Calculated properties

We ran DFT-LDA on Ga4AlP2N2Sb (space group Imm2) (remark: doubtful: it includes the strain energy of another functional's geometry) and found that its energy of mixing from Ga4AlP4Sb and Ga4AlN4Sb in the Imm2 structure is 61.49 meV/atom.